Simulation summary

Crystal	Symmetry	Method	Remark	Result
W4CrFePtCu	No. 139	r²SCAN	-	conventional cell volume (Z = 4) 456.6 Å³
full-Heusler Ru2MnGe	-	r²SCAN	-	cell volume 213.0 Å³; number of atoms in the cell 16
K3NaCr2O8	No. 164	r²SCAN	-	unit cell volume 218.8 Å³; number of atoms in the cell 14; volume per atom 15.63 Å³
CsRb3Pb4Br12	No. 6	MACE-MPA-0 (machine-learned potential)	-	cell volume 781.4 Å³; number of formula units Z 1
LiInS2	No. 156	GGA-PBE	-	unit cell volume (Z = 1) 93.96 Å³
NiAuAs4	No. 14	r²SCAN	-	unit cell volume (12 atoms) 214.9 Å³
Sn3S2Se4	P3m1	PET-OMAD-S+D3(BJ) (machine-learned potential)	doubtful: it relaxed to a cell whose proportions differ from the given one's by over 8%	conventional cell volume 204.0 Å³; number of formula units Z 1; volume per atom 22.67 Å³
TaRuCoNi	Pmmm	MACE-MPA-0 (machine-learned potential)	-	conventional cell volume (4 atoms) 52.85 Å³; volume per atom 13.21 Å³
Rb2PtH4	I4/mmm	LDA	-	unit cell volume (Z = 2) 265.4 Å³
Ga7P3Bi2Sb2	No. 160	PET-OMat-S (machine-learned potential)	-	volume of the unit cell (hexagonal axes, Z = 3) 1130 Å³
ScAu2	No. 139	GGA-PBE	-	cell volume (Z = 2) 112.3 Å³
antifluorite Mg2Si	-	GGA-PBEsol	-	unit cell volume (Z = 4) 253.0 Å³
NbSi4CGe4	R3m	MACE-MPA-0 (machine-learned potential)	-	volume of the unit cell (hexagonal axes) 579.7 Å³; number of formula units Z 3
Nb2Ru6B	Fm-3m	r2SCAN+D3(BJ)-ATM	-	volume of the unit cell (36 atoms) 490.5 Å³; volume per atom 13.62 Å³
ZrCrMn	No. 74	r²SCAN	-	conventional cell volume 198.5 Å³; number of formula units Z 4
Mo3Ag	No. 65	LDA	-	cell volume V (8 atoms) 122.0 Å³